Computed values

CaRhIn (Pnma, no. 62) by r2SCAN → interband ε2 (0.5 eV) 59, interband ε2 (0.75 eV) 43, interband ε2 (1 eV) 30, interband ε2 (1.25 eV) 24, interband ε2 (1.5 eV) 22, interband ε2 (2 eV) 16
TiFe₃ (Cmcm, no. 63) by r2SCAN → interband ε2 (0.5 eV) 42, interband ε2 (0.75 eV) 32, interband ε2 (1 eV) 26, interband ε2 (1.25 eV) 25, interband ε2 (1.5 eV) 25, interband ε2 (2 eV) 23
Ag₆ZnSn (Amm2, no. 38) by r2SCAN → interband ε2 (0.5 eV) 89, interband ε2 (0.75 eV) 45, interband ε2 (1 eV) 32, interband ε2 (1.25 eV) 27, interband ε2 (1.5 eV) 27, interband ε2 (2 eV) 12
Ni₅GaB (P4/mmm, no. 123) by r2SCAN → interband ε2 (3 eV) 11, interband ε2 (5 eV) 6.8
Ca₃RhIn₃Ge₂ (P6̄2m, no. 189) by r2SCAN → interband ε2 (3 eV) 14, interband ε2 (5 eV) 5.4
Ca₅Ag₃ (I4/mcm, no. 140) by r2SCAN → interband ε2 (0.5 eV) 80, interband ε2 (0.75 eV) 49, interband ε2 (1 eV) 34, interband ε2 (1.25 eV) 21, interband ε2 (1.5 eV) 13, interband ε2 (2 eV) 5.8
Li4Pd3Si (R32) by r2SCAN → interband ε2 (3 eV) 8.7, interband ε2 (5 eV) 3.8
MgScSe2 (P-3m1) by r2SCAN → interband ε2 (3 eV) 0.69, interband ε2 (5 eV) 8.8
ZrTiNi (Pnma) by r2SCAN → interband ε2 (0.5 eV) 60, interband ε2 (0.75 eV) 43, interband ε2 (1 eV) 39, interband ε2 (1.25 eV) 33, interband ε2 (1.5 eV) 27, interband ε2 (2 eV) 21
Mg₄IrPt₂ (R3̄m, no. 166) by r2SCAN → interband ε2 (0.5 eV) 66, interband ε2 (0.75 eV) 55, interband ε2 (1 eV) 46, interband ε2 (1.25 eV) 33, interband ε2 (1.5 eV) 28, interband ε2 (2 eV) 17
hcp Al (P6₃/mmc, no. 194) by r2SCAN → interband ε2 (3 eV) 3.8, interband ε2 (5 eV) 1.0
TaMoNi6 (Pmm2) by r2SCAN → interband ε2 (0.5 eV) 43, interband ε2 (0.75 eV) 41, interband ε2 (1 eV) 40, interband ε2 (1.25 eV) 42, interband ε2 (1.5 eV) 39, interband ε2 (2 eV) 36
AuBiAs (P3m1, no. 156) by r2SCAN → interband ε2 (0.5 eV) 63, interband ε2 (0.75 eV) 71, interband ε2 (1 eV) 97, interband ε2 (1.25 eV) 81, interband ε2 (1.5 eV) 50, interband ε2 (2 eV) 20
TaNiPt₄ (Cmmm, no. 65) by r2SCAN → interband ε2 (3 eV) 26, interband ε2 (5 eV) 8.5
Y₃Zn₂In₉ (Immm, no. 71) by r2SCAN → interband ε2 (0.5 eV) 106, interband ε2 (0.75 eV) 75, interband ε2 (1 eV) 63, interband ε2 (1.25 eV) 44, interband ε2 (1.5 eV) 37, interband ε2 (2 eV) 29
CrB-type ScGa by r2SCAN → interband ε2 (3 eV) 9.9, interband ε2 (5 eV) 10